crystal & symmetry & method & remark & result & lab value \\
\hline
Sc3In3Sb2Se4 & P-1 & DFT (r2SCAN) & - & ρ$_{calc}$ 5.474 g/cc; average distance from each atom to its closest neighbor 2.765 angstrom; cell length a 6.957 angstrom; b-axis length 7.154 angstrom; c lattice constant 7.424 angstrom; average distance from the Se site to its 6 nearest neighbors 2.985 angstrom & - \\
orthorhombic Hf$_3$GeO$_8$ & Immm, orthorhombic & DFT (r2SCAN) & - & ρ$_{calc}$ 8.673 g/cc; average distance from each atom to its closest neighbor 1.974 angstrom; cell length a 6.288 angstrom; b-axis length 6.695 angstrom; c lattice constant 6.695 angstrom; average distance from the Ge site to its 6 nearest neighbors 1.933 angstrom & - \\
hexagonal Y$_7$Ga$_{16}$Sb & P6/mmm, hexagonal & DFT (r2SCAN) & - & ρ$_{calc}$ 6.13 g/cc; energy relative to the most stable decomposition products 88 meV per atom; E$_{coh}$ per atom 3.82 eV per atom; D(E$_F$) 0.38 per eV per atom & - \\
tetragonal BaPbHfNbO$_6$ & P4/nmm, tetragonal & DFT (r2SCAN) & - & ρ$_{calc}$ 8.512 g/cc; average distance from each atom to its closest neighbor 2.206 angstrom; cell length a 5.812 angstrom; c lattice constant 8.222 angstrom & - \\
Nb2S3 & P21/m & r²SCAN+rVV10 & - & ρ$_{calc}$ 5.23 g/cc; energy relative to the most stable decomposition products 76 meV per atom; E$_{coh}$ per atom 5.84 eV per atom; D(E$_F$) 0.48 per eV per atom & Nb2S3 (phase not stated): density 6 g/cm³ (x-ray) \\
hexagonal Y$_2$BiSe & P6$_3$/mmc, hexagonal & DFT (r2SCAN) & - & ρ$_{calc}$ 6.98 g/cc; E$_{coh}$ per atom 4.80 eV per atom; D(E$_F$) 0.48 per eV per atom & - \\
Ti5Zr & P-62m & DFT (r2SCAN) & - & ρ$_{calc}$ 4.986 g/cc; average distance from each atom to its closest neighbor 2.910 angstrom; cell length a 5.193 angstrom; c lattice constant 4.713 angstrom; average distance from the Zr site to its 12 nearest neighbors 2.992 angstrom & - \\
Ni$_{75}$Cu$_{17}$Si$_8$ glass & - & DFT (r2SCAN) & a learned potential made the glass & volumetric mass density 8.659 g/cc; average CN 12.225; average distance between bonded atoms 2.482 angstrom; formation energy 0.017 eV per atom & - \\
NaNi2SnTe2 & P63/mmc & DFT (r2SCAN) & - & ρ$_{calc}$ 6.35 g/cc; E$_{coh}$ per atom 3.29 eV per atom; D(E$_F$) 0.477 per eV per atom & - \\
hexagonal scandium monocarbide & P-6m2, hexagonal & DFT (PBEsol) & - & ρ$_{calc}$ 3.85 g/cc; D(E$_F$) 0.32 per eV per atom & ScC (Fm-3m): density 3.59 g/cm³ \\
monoclinic RaIn$_4$Te$_7$ & Pc, monoclinic & DFT (r2SCAN) & - & ρ$_{calc}$ 5.56 g/cc; energy relative to the most stable decomposition products 25 meV per atom; E$_{coh}$ per atom 2.97 eV per atom & - \\
monoclinic Cs$_2$Pt$_4$SeS$_5$ & Cm, monoclinic & hybrid DFT (HSE06) & - & ρ$_{calc}$ 6.698 g/cc; average distance from each atom to its closest neighbor 2.555 angstrom; cell length a 12.45 angstrom; b-axis length 7.108 angstrom; c lattice constant 8.426 angstrom; conventional unit-cell parameter β 121.3 ° & - \\
tetragonal Ni$_3$RhPt$_2$ & P4/mmm, tetragonal & DFT (r2SCAN) & - & ρ$_{calc}$ 14.34 g/cc; energy relative to the most stable decomposition products 21 meV per atom; E$_{coh}$ per atom 5.20 eV per atom; D(E$_F$) 0.94 per eV per atom & - \\
MnReSbO7 & P-3 & r²SCAN+U+rVV10 & - & ρ$_{calc}$ 5.63 g/cc; energy relative to the most stable decomposition products 26 meV per atom & - \\
amorphous Cu62Y38 & - & DFT (r2SCAN) & a learned potential made the glass & density d 6.38 g/cc & - \\
trigonal LiSrRhF$_6$ & P312, trigonal & DFT (r2SCAN) & - & ρ$_{calc}$ 4.16 g/cc; energy relative to the most stable decomposition products 2 meV per atom; E$_{coh}$ per atom 4.51 eV per atom & - \\